Simulation summary

When Bi3Sb6Te [R3m] is calculated with r2SCAN+rVV10, the cell volume (hexagonal axes) is 958.2 Å³, the number of formula units Z is 3 and the volume per atom is 31.94 Å³.
When BiMg3N [Pm-3m] is calculated with r2SCAN, the cell volume is 84.90 Å³, the number of atoms in the cell is 5 and the volume per atom is 16.98 Å³.